Calculated properties

Compound & Space group & Theory & Remark & Result \\
\hline
MoCrRh$_{6}$ & P$\bar{6}$m2 & r²SCAN & - & cell volume 110.2 Å³; number of formula units Z 1; volume per atom 13.78 Å³ \\
BaCrSb$_{2}$ & I4/mmm & PET-OMat-S (machine-learned potential) & not the ground state & unit-cell volume 498.9 Å³; number of formula units Z 4 \\